Computed values

r2SCAN+rVV10 run on RbSiHSe3 (C2/m) finished: hull distance = 20 meV atom⁻¹, cohesive energy = 3.39 eV/atom, volumetric mass density = 3.86 g/cm3
r2SCAN+U run on TlNpMoO₆ (P3̄1c) finished: hull distance = 153 meV atom⁻¹, volumetric mass density = 6.74 g/cm3
r2SCAN run on α-HgCrO₄ finished: hull distance = 0.0 meV atom⁻¹, cohesive energy = 3.88 eV/atom, volumetric mass density = 6.07 g/cm3, ΔH_f (incl. SOC) = -1.320 eV/atom [experiment: density = 6.14 g/cm³]
r2SCAN+rVV10 run on Tl₆SeI₂Br₂ (C2/m) finished: hull distance = 53 meV atom⁻¹, cohesive energy = 2.75 eV/atom, volumetric mass density = 7.37 g/cm3, ΔH_f (incl. SOC) = -0.607 eV/atom
r2SCAN+U run on Mo2P4O15 (P21) finished: hull distance = 0.0 meV atom⁻¹, volumetric mass density = 3.19 g/cm3
r2SCAN+rVV10 run on Rb₃K₄O₂I₃ (Immm) finished: hull distance = 26 meV atom⁻¹, cohesive energy = 2.82 eV/atom, volumetric mass density = 3.36 g/cm3, ΔH_f (incl. SOC) = -1.456 eV/atom
r2SCAN+rVV10 run on InPuSn2Br8 (P2/m) finished: hull distance = 73 meV atom⁻¹, cohesive energy = 3.21 eV/atom, volumetric mass density = 4.79 g/cm3, ΔH_f (incl. SOC) = -1.100 eV/atom
r2SCAN+rVV10 run on RbPuSe₄ (P4/nbm) finished: hull distance = 11 meV atom⁻¹, cohesive energy = 3.81 eV/atom, volumetric mass density = 6.27 g/cm3, ΔH_f (incl. SOC) = -1.235 eV/atom
r2SCAN+U run on Li₂MoO₃ (C2/m) finished: hull distance = 11 meV atom⁻¹, volumetric mass density = 4.67 g/cm3 [experiment: Li2MoO3 (α, cubic, Fm-3m): density = 4.89 g/cm³ (X-ray density, X-ray diffraction)]
r2SCAN run on Tl₂HgNp₃O₁₂ (C2/m) finished: hull distance = 54 meV atom⁻¹, cohesive energy = 5.06 eV/atom, volumetric mass density = 7.78 g/cm3, ΔH_f (incl. SOC) = -2.207 eV/atom
r2SCAN run on NaCuNpSe₃ (Cmcm) finished: hull distance = 0.0 meV atom⁻¹, cohesive energy = 4.12 eV/atom, volumetric mass density = 6.38 g/cm3, ΔH_f (incl. SOC) = -1.296 eV/atom
r2SCAN+rVV10 run on ordered CsGe₀.₅Si₀.₅Te₂ (Fddd) finished: hull distance = 74 meV atom⁻¹, cohesive energy = 3.14 eV/atom, volumetric mass density = 4.39 g/cm3, ΔH_f (incl. SOC) = -0.580 eV/atom